Calculated properties

orthorhombic CdHg2Te2S (Cmc21) by r2SCAN+rVV10 → volume 31 Å³/atom
monoclinic PdMg3Y (P21/m) by r²SCAN → volume 22 Å³/atom
rhombohedral Mn3V3Sb2 (R32) by GGA-PBEsol → volume 13 Å³/atom
rhombohedral ordered Ga0.2Al0.8P0.2Sb0.8 (R3m), ε_biax = +2% in the (0001) plane by GGA-PBEsol → volume 28 Å³/atom